With DFT (PBEsol), we obtain for Y₂HfN (space group Immm) a unit cell volume of 170.3 Å³ and a number of atoms in the cell of 8.